| crystal | space group | method | computed direct band gap [eV] |
|---|---|---|---|
| Np2MnNa3Se6 | C2/m, No. 12 | DFT-HSE06 | 1.56 |